Calculated properties

compound	space group	case	theory	MLIP harmonic CV(298 K) [J/(mol K)]
NaMg₄AlP₄	C2/m	-	a learned potential, harmonic, at constant volume, on a structure that the potential relaxed and DFT didn't	220
KNiSnO₄	C2	-	a learned potential, harmonic, at constant volume, on a structure that the potential relaxed and DFT didn't	133.0
LaPt2AuIn4	P4/mmm	element: La	a learned potential, harmonic, at constant volume, on a structure that the potential relaxed and DFT didn't	194.4
LiTl₂CuS₂	P4̄m2	element: Cu	a learned potential, harmonic, at constant volume, on a structure that the potential relaxed and DFT didn't	138.6